Simulation summary

melt-quenched amorphous 86SnO2-7.5In2O3-6.5SiO2 (mol%) by r²SCAN+rVV10 (remark: a learned potential made the glass) => mean Born effective charge of indium 3.39 e, mean Born effective charge of oxygen -2.05 e, mean Born effective charge of silicon 3.45 e, mean Born effective charge of tin 4.08 e